Calculated properties

| formula | space group | theory | result |
|---|---|---|---|
| Mn4GeS8 | F222 | DFT-r2SCAN | shear modulus 19.2 GPa; E 46.2 GPa; ν 0.20; crystallographic density Dx 3.47 g/cm^3; bulk modulus B 16.4 GPa; universal anisotropy 3.6 |
| PdCuIn | I4mm | DFT-r2SCAN | shear modulus 23.2 GPa; E 65.8 GPa; ν 0.42; crystallographic density Dx 10.1 g/cm^3; bulk modulus B 132 GPa; universal anisotropy 31 |
| Sc4Ru3Al | R-3m | DFT-r2SCAN | shear modulus 51.9 GPa; E 138 GPa; ν 0.33; crystallographic density Dx 6.26 g/cm^3; bulk modulus B 133 GPa; universal anisotropy 0.27 |
| Ba2Ge | Pnma | DFT-r2SCAN | shear modulus 12 GPa; E 32 GPa |
| MgIn2O4 | Imma | DFT-r2SCAN | shear modulus 58.6 GPa; E 156 GPa; ν 0.33; crystallographic density Dx 6.02 g/cm^3; bulk modulus B 156 GPa; universal anisotropy 0.92 |
| Hf2V3Ru | R-3m | DFT-r2SCAN | shear modulus 59.8 GPa; E 162 GPa; ν 0.36; crystallographic density Dx 10.5 g/cm^3; bulk modulus B 186 GPa; universal anisotropy 0.07 |
| Cs2LiAsO4 | Cmc21 | DFT-r2SCAN | shear modulus 13.2 GPa; E 35.1 GPa; ν 0.33; crystallographic density Dx 4.55 g/cm^3; bulk modulus B 32.9 GPa; universal anisotropy 1.5 |
| C11H18N2Sn | P-1 | r2SCAN+rVV10 | shear modulus 5.9 GPa; E 15.2 GPa; ν 0.29; crystallographic density Dx 1.75 g/cm^3; bulk modulus B 11.9 GPa; universal anisotropy 2.1 |
| V5O4S | P63/mmc | DFT-r2SCAN | shear modulus 99 GPa; E 249 GPa |
| Cs2ZrF6 | P-3m1 | DFT-r2SCAN | shear modulus 12.2 GPa; E 31.5 GPa; ν 0.29; crystallographic density Dx 4.43 g/cm^3; bulk modulus B 24.6 GPa; universal anisotropy 0.32 |
| CoRuF6 | P1 | r2SCAN+U | shear modulus 30.6 GPa; E 79.6 GPa; ν 0.30; crystallographic density Dx 4.72 g/cm^3; bulk modulus B 65.5 GPa; universal anisotropy 0.72 |
| CaAl2SiC3 | Pnma | DFT-r2SCAN | shear modulus 116 GPa; E 275 GPa |
| ZrTaO4 | P21/c | r2SCAN+rVV10 | shear modulus 79 GPa; E 213 GPa |
| ScCr2VO6 | R3 | r2SCAN+U | shear modulus 99.3 GPa; E 259 GPa; ν 0.30; crystallographic density Dx 4.78 g/cm^3; bulk modulus B 216 GPa; universal anisotropy 0.07 |
| NiRhIrPd | P4mm | DFT-r2SCAN | shear modulus 123 GPa; E 316 GPa; ν 0.28; crystallographic density Dx 14.2 g/cm^3; bulk modulus B 243 GPa; universal anisotropy 0.36 |
| Dy3NSe3 | Pnma | DFT-r2SCAN | shear modulus 32.4 GPa; E 83.4 GPa; ν 0.29; crystallographic density Dx 7.58 g/cm^3; bulk modulus B 64.8 GPa; universal anisotropy 0.72 |
| Ti6SiBi2 | P-62m | DFT-r2SCAN | shear modulus 53.5 GPa; E 138 GPa; ν 0.29; crystallographic density Dx 7.26 g/cm^3; bulk modulus B 107 GPa; universal anisotropy 0.11 |
| Sr3Ni4Ga4 | I-43m | DFT-r2SCAN | shear modulus 39.6 GPa; E 101 GPa; ν 0.28; crystallographic density Dx 6.05 g/cm^3; bulk modulus B 75.3 GPa; universal anisotropy 0.01 |
| Mg3Au2Sn | P4/mmm | DFT-r2SCAN | shear modulus 17 GPa; E 48 GPa |
| CoSnGe | F-43m | DFT-r2SCAN | shear modulus 35.4 GPa; E 96.8 GPa; ν 0.37; crystallographic density Dx 8.13 g/cm^3; bulk modulus B 120 GPa; universal anisotropy 0.21 |
| Pt3CuZn2 | P4/mmm | DFT-r2SCAN | shear modulus 66.7 GPa; E 180 GPa; ν 0.35; crystallographic density Dx 15.5 g/cm^3; bulk modulus B 202 GPa; universal anisotropy 1.4 |
| Pd3Pt4Al2 | C2/m | DFT-r2SCAN | shear modulus 54.1 GPa; E 150 GPa; ν 0.39; crystallographic density Dx 14.4 g/cm^3; bulk modulus B 217 GPa; universal anisotropy 2.0 |
| ordered YAu2In0.5Ga1.5 | P-4m2 | DFT-r2SCAN | shear modulus 27.8 GPa; E 76.6 GPa; ν 0.38; crystallographic density Dx 10.5 g/cm^3; bulk modulus B 103 GPa; universal anisotropy 0.17 |
| Ba3ZnMo2O9 | C2 | r2SCAN+U | shear modulus 65.3 GPa; E 169 GPa; ν 0.30; crystallographic density Dx 6.66 g/cm^3; bulk modulus B 139 GPa; universal anisotropy 0.49 |